Calculated properties

With r2SCAN disordered spins, we obtain for Fe2O5V in C2/c (transition: Néel) a molecular-field Néel point from a spin-disorder calculation of 581 K.